Computed values

Co8Mg3Sc in No. 156 by r2SCAN meta-GGA → 3d orbital population per Sc atom (occupied states) 2.1, centre of gravity of the occupied Sc 3d states with respect to the Fermi energy -2.17 eV, 3d orbital population per Co atom (occupied states) 7.8, centre of gravity of the occupied Co 3d states with respect to the Fermi energy -2.68 eV